| Crystal | Space group | Method | Magnetic moment [μB/atom] |
|---|---|---|---|
| Co1 Ir5 | Amm2 | r2SCAN meta-GGA | 0.0 |
| Am1 Mo1 O6 Ra2 | Fmmm | r2SCAN+U | 0.0 |